Computed values

- CuGeO$_{3}$ (P2$_{1}$/c, monoclinic), for T = 600 K: DFT (r2SCAN) median phonon mean free path for heat conduction 19 nm, median group velocity of heat-carrying phonons 3.0 km s⁻¹, median lifetime of the phonons responsible for heat conduction 5.8 ps
- SnPt$_{4}$Ba$_{2}$As$_{3}$ (P$\bar{4}$m2, tetragonal): DFT (r2SCAN) minimum platinum–arsenic bond distance d$_{min}$ 2.59 Å, minimum platinum–tin bond distance d$_{min}$ 2.66 Å, minimum barium–platinum bond distance d$_{min}$ 3.40 Å
- Y$_{2}$SrS$_{4}$ (Pnma, orthorhombic), Pm$_{Y}$, 4c position, (x, y, z) = (0.07, 0.25, 0.39), growth chemical potentials minimizing the defect's E$_{form}$: r2SCAN with HSE06 band edges E$_{form}$ (E$_{F}$ at midgap) 0.03 eV
- glassy titanium-oxygen (33.3 at.% Ti and 66.7 at.% O), S$_{Ti}$: hybrid DFT (HSE06) (remark: this method failed its lab check; a learned potential made the glass) site-to-site standard deviation of the ε(+2/0) transition level relative to the valence band maximum 0.13 eV
- K$_{2}$F$_{13}$ (P$\bar{1}$, triclinic): r2SCAN shifted to the HSE06 gap n(0) 1.53, high-frequency dielectric constant 2.36, RI at 589 nm 1.58, long-wavelength birefringence 0.458, birefringence (λ = 589 nm) 0.524, ν$_{d}$ 16
- In$_{6}$I$_{3}$BrCl$_{2}$ (C2/m, monoclinic): r2SCAN+rVV10 magnitude of the Cl quadrupole coupling constant 5.40 MHz, highest NQR transition frequency for Cl 3.01 MHz
- Al$_{2}$SrTe$_{4}$ (P4/nbm, tetragonal), for T = 600 K: r2SCAN+rVV10 third-order force as a percentage of the second-order force for classical thermal displacements 26, four-phonon percentage of the total scattering rate of heat-carrying phonons 19, Wigner coherence term as a percentage of total κ$_{L}$ 11
- Si$_{5}$H$_{8}$Cl$_{4}$ (I$\bar{4}$, tetragonal): r2SCAN+rVV10 shifted to the HSE06 gap n(0) 1.85, high-frequency dielectric constant 3.43, RI at 589 nm 1.90, long-wavelength birefringence 0.057, birefringence (λ = 589 nm) 0.059, ν$_{d}$ 27
- (NH$_{4}$)$_{2}$CrF$_{5}$·6H$_{2}$O (P$\bar{3}$c1, trigonal): r2SCAN+U+rVV10 average atomic basin volume of nitrogen from Bader analysis 17.6 Å³, average atomic basin volume of hydrogen from Bader analysis 1.8 Å³, average atomic basin volume of chromium from Bader analysis 7.8 Å³, average atomic basin volume of oxygen from Bader analysis 16.9 Å³, average atomic basin volume of fluorine from Bader analysis 16.9 Å³
- Rh$_{2}$MnTi$_{3}$ (P4/mmm, tetragonal), Mo$_{Ti}$ (14-fold site), 1 in every 12 substituted: DFT (r2SCAN) substitution energy E$_{sub}$ 1.7 eV
- NbBi$_{3}$O$_{7}$ (P$\bar{1}$, triclinic), (010)-oriented surface, terminated by Bi over Bi and O, from the bulk band edges: hybrid DFT (HSE06) surface ionisation energy 4.7 eV
- Na$_{2}$SeO$_{4}$ (P2$_{1}$/c, monoclinic): the Bethe-Salpeter equation (on r2SCAN's bands) lowest singlet exciton binding energy from the Bethe–Salpeter equation 1.379 eV, singlet–triplet energy gap ΔE$_{ST}$ 242.8 meV, E(first non-dark singlet) − E(S$_{1}$) 66 meV